When Sc2SbS (R3m) is calculated with PBEsol, the unit cell volume (hexagonal axes) is 243.8 Å³ and the number of atoms in the cell is 12.